Computed values

Q: What does MACE-MPA-0 (machine-learned potential) give for Ta$_{2}$VTiC$_{2}$ (P3m1)?
A: The cell volume is 77.79 Å³ and the number of atoms in the cell is 6.

Q: What does PBEsol give for Mn$_{7}$Ru (Im$\bar{3}$m)?
A: The unit cell volume (Z = 2) is 182.1 Å³ and the volume per atom is 11.38 Å³.

Q: What does PBEsol+D3(BJ) give for ZnTe?
A: The unit-cell volume is 214.4 Å³ and the number of formula units Z is 4.

Q: What does HISS give for FePd$_{2}$Al$_{3}$ (P$\bar{3}$m1) (remark: not the ground state; doubtful)?
A: The unit cell volume is 83.93 Å³ and the number of formula units Z is 1.

Q: What does MS0 give for ULa$_{2}$O$_{6}$ (P$\bar{3}$m1)?
A: The conventional cell volume (Z = 1) is 129.7 Å³.

Task: estimate the SevenNet-l3i5 (machine-learned potential) result for EuSn$_{3}$ (Pm$\bar{3}$m) (remark: not the ground state).
Answer: conventional cell volume 109.9 Å³ and number of atoms in the cell 4

Q: What does r2SCAN+rVV10 give for AcNb$_{6}$Cl$_{18}$ (R$\bar{3}$)?
A: The unit cell volume (hexagonal axes) is 1965 Å³ and the number of formula units Z is 3.

Q: What does r2SCAN give for HgZn$_{3}$ (P6$_{3}$/mmc)?
A: The cell volume V is 137.8 Å³ and the number of formula units Z is 2.